## Cu2CdSi0.375Ge0.625S4 (Pmn21), random alloy
HSE06 hybrid DFT results
computed band gap with spin-orbit coupling: 1.88 eV
computed gap bowing: 0.14 eV

## tetragonal titanium rhenium boride Ti2ReB2 (P4/mbm, No. 127)
HSE06 + SOC results
undoped Seebeck coefficient (a, 300 K): 10 μV/K
undoped Seebeck coefficient (a, 600 K): 16 μV/K
undoped Seebeck coefficient (a, 900 K): 20 μV/K
undoped Seebeck coefficient (c, 300 K): 5 μV/K
undoped Seebeck coefficient (c, 600 K): 9 μV/K
undoped Seebeck coefficient (c, 900 K): 12 μV/K

## orthorhombic Rh-Co-Ni compound RhCo3Ni2 (Amm2, No. 38), biaxially strained by -2.4% in the (001) plane
DFT (PBEsol) results
lattice constant a: 3.941 Å
lattice constant b: 7.365 Å
lattice constant c: 4.439 Å
density: 10.24 g/cm³
mean distance to the nearest neighbour: 2.424 Å
shortest distance from Ni to its first shell of neighbours: 2.413 Å

## triclinic bismuth copper oxide BiCu4O3 (P-1, No. 2)
r2SCAN+rVV10 results
density: 8.01 g/cm³
energy above competing phases: 69 meV/atom
cohesive energy: 4.12 eV/atom

## monoclinic lanthanum tin selenide La2SnSe4 (C2/m, No. 12)
HSE06 hybrid DFT results
computed least direct gap: 1.78 eV
computed band gap with spin-orbit coupling: 1.46 eV
computed least direct gap with spin-orbit coupling: 1.74 eV

## tetragonal Sc-Hf-In-Ga compound ScHfInGa (P4mm, No. 99)
r2SCAN meta-GGA results
resistivity times mean free path along worst axis: 22.0 ×10⁻¹⁶ Ω m²
spin polarisation of current: 6 %

## Sc4PdNi3 (R-3m)
r2SCAN+rVV10 results
density of states within about 0.2 eV of the Fermi level: 0.658 states/eV per atom

## Mg7Zn (Fm-3m)
PET-MAD-S 1.6 (machine-learned potential) results
formation energy: 0.01 eV per atom

## cubic ZnGa2O4 (100)/cubic LaP (100)
r2SCAN+rVV10 with HSE06 band edges results
valence offset (film less substrate): -2.81 eV
conduction offset (film less substrate): 1.53 eV

## Ga2AlP3 (Pmma)
r2SCAN meta-GGA results
magnetic moment: 0.00 μB per atom

## BaThBr6 (Pmma), La on Ba's site
r2SCAN+rVV10 with HSE06 band edges results
remark: further charges may be stable; Its formation energy is below zero at every Fermi level, so either the crystal takes up this defect in bulk, or a competing phase that would limit it isn't listed
transition level above valence band (+1/0): 3.22 eV
transition level below conduction band (+1/0): 0.78 eV

## cubic K-Ag compound K3Ag (Fm-3m, No. 225)
r2SCAN meta-GGA results
mean interband ε2 from 800 to 2500 nm: 22